compound & space group & system & functional & remark & surface energy γ [J m⁻²] \\
\hline
hexagonal HLuTe (11-20) surface & #187 & 7.7-Å-thick slab & HISS & doubtful: it includes the strain energy of another functional's geometry & 0.71 \\
pyrite-type zinc diselenide (511) surface & - & - & r²SCAN+rVV10 & may be polar & 0.52 \\
rhombohedral RbSbTe2 (10-11) surface & #166 & - & r²SCAN+rVV10 & - & 0.28 \\
tetragonal Al3Os5 (104) surface & #123 & - & r²SCAN & - & 2.16 \\
La6In2Al & P-62m & (10-10) surface, 21.9 Å film & PET-MAD-S 1.6 (machine-learned potential) & - & 0.90 \\
CaMg(O2)2 & P21/c & (001) surface & r²SCAN+rVV10 & - & 0.89 \\
tetragonal NNi5 (121) surface & #87 & non-spin-polarized & r²SCAN & - & 2.00 \\
rhombohedral Cl8Mn3Na2 (11-23) surface & #166 & terminated by 0.5 Cl (out of 2 Cl), with half a layer of Mn, 1.5 Cl (out of 2 Cl) and Cl beneath & r²SCAN+U & - & 0.25 \\
monoclinic AgCsMoS4 (011) surface & #3 & - & r²SCAN+rVV10 & - & 0.21 \\
Sc2PdCu & P4/mmm & (102) surface, ending in Sc2PdCu over Sc2PdCu & r²SCAN & - & 1.34 \\
Li5In4 & P-3m1 & (0001) surface, ending in half a plane of Li over Li and In & r²SCAN & - & 0.61 \\
HfGeTe3 & Pnma & (103) surface & r²SCAN & - & 0.06 \\
trigonal Ge3SiTa2 (11-21) surface & #151 & - & r²SCAN & - & 1.69 \\
hexagonal CuNTi2 (10-11) surface & #194 & - & r²SCAN & - & 1.89 \\
Cu3SiTe4 & I-42m & (101) surface & r²SCAN+rVV10 & - & 0.55 \\
alpha-strontium metasilicate (10-1) surface & #15 & - & r²SCAN & - & 0.73 \\
Na2GeO3 & Cc & (110) surface & r²SCAN & - & 0.57 \\
monoclinic AcNbO4 (110) surface & #14 & - & r²SCAN+rVV10 & - & 0.74 \\
4H-strontium manganese trioxide (10-10) surface & - & terminated by half a layer of Sr2O2, with 2 O beneath & r²SCAN+U & - & 1.07 \\
cubic AlRhRuTi (110) surface & #216 & 10.6-Å-thick slab & optB88-vdW & doubtful: it includes the strain energy of another functional's geometry & 2.55 \\
rhombohedral Ag16BiO48Ta15 (10-11) surface & #148 & - & r²SCAN & may be polar & 1.13 \\
Ba2Sc2Sb2P & I4/mmm & (100) surface, 12.3 Å film & HSEsol & doubtful: it includes the strain energy of another functional's geometry & 0.70 \\
monoclinic Au2BaSb2 (11-2) surface & #11 & Au-terminated, with Sb beneath & r²SCAN+rVV10 & - & 0.65 \\
orthorhombic O7STe2 (010) surface & #31 & terminated by half a layer of O, with S, 2 O, half a layer of O and 2 Te beneath & r²SCAN+rVV10 & - & 0.39 \\
orthorhombic Ba2Pb (001) surface & #62 & 15.9-Å-thick slab & rev-vdW-DF2 & doubtful: it includes the strain energy of another functional's geometry & 0.71 \\
hexagonal Ga3Lu5 (21-31) surface & #193 & - & r²SCAN & - & 1.35 \\
Mg2RhCu3 & R-3m & (11-23) surface & r²SCAN & - & 1.49 \\
cubic perovskite KO3U (100) surface & - & - & r²SCAN & may be polar & 0.95 \\
CaMg2Rh & Pnma & (100) surface, ending in Ca over Rh & r²SCAN & - & 1.13 \\
Ba2OTe & P4/nmm & (111) surface & r²SCAN & perhaps lowered by a distortion & 0.27 \\
tetragonal Rh4Sc5Sn (110) surface & #123 & 4.4-Å-thick slab & GGA-PBEsol & - & 1.49 \\
tetragonal CaCoGe2Mn (100) surface & #119 & 3.9-Å-thick slab & GAM & doubtful: it includes the strain energy of another functional's geometry & 0.85 \\